Computed values

With r2SCAN+rVV10, we obtain for Cu2Se (C2/m) a unit cell volume of 195.2 Å³ and a number of formula units Z of 4. Calculations on RhCuAl2 (C2/m) with PBEsol yield a unit cell volume of 107.9 Å³, a number of formula units Z of 2 and a volume per atom of 13.49 Å³.